DFT results

Crystal & Space group & Functional & Result \\
\hline
PdAuAg6In4 & Cm & DFT-PBEsol & volume of the conventional unit cell 431.3 Å³; number of formula units Z 2 \\
PtAu$_{2}$Cu$_{9}$ & P$\bar{3}$m1 & EAM (force field) & volume of the conventional unit cell (Z = 1) 151.5 Å³; volume per atom 12.62 Å³ \\
Hf$_{3}$Cu$_{4}$Ge$_{2}$ & P$\bar{6}$2m & r2SCAN-L & volume of the conventional unit cell 139.5 Å³; number of atoms in the cell 9 \\
Ni$_{2}$Ga$_{3}$ & P$\bar{3}$m1 & revPBE & volume of the conventional unit cell (5 atoms) 73.06 Å³ \\
CaH$_{2}$ & Fm$\bar{3}$m & revTPSS & volume of the conventional unit cell 159.2 Å³; number of atoms in the cell 12 \\
K$_{4}$SSe & R$\bar{3}$m & PET-OMAD-S+D3(BJ) (machine-learned potential) & volume of the conventional unit cell (hexagonal axes) 589.1 Å³; number of formula units Z 3 \\
LiNbO3-type MgTiO$_{3}$ & - & DFT-PBEsol & volume of the conventional unit cell (hexagonal axes, Z = 6) 304.8 Å³; volume per atom 10.16 Å³ \\
ordered Ba$_{0.75}$Ca$_{0.25}$ & Fm$\bar{3}$m & DFT (r2SCAN) & volume of the conventional unit cell (16 atoms) 943.5 Å³ \\